{"compound": "ordered La₄PtSeTe₀.₅S₁.₅", "space_group": "C2/m", "method": "HISS", "atomic volume [Å^3/atom]": 28.0}
{"compound": "Ac₂SiI₂", "space_group": "R-3m", "system": "absolute temperature 600 K", "method": "r2SCAN+rVV10", "frequency at 50% cumulative lattice thermal conductivity for 100 nm grains [1/cm]": 37, "frequency at 90% cumulative lattice thermal conductivity for 100 nm grains [1/cm]": 95}
{"compound": "Hf₃PN", "space_group": "Cmcm", "method": "r2SCAN meta-GGA", "atomic volume [Å^3/atom]": 15.3}
{"compound": "PtMn₂Ba₃O₉", "space_group": "R-3m", "method": "r2SCAN+U", "E above hull [meV/atom]": 7, "calculated density [g/cm³]": 7.08, "formation enthalpy with spin-orbit coupling [eV per atom]": -2.299}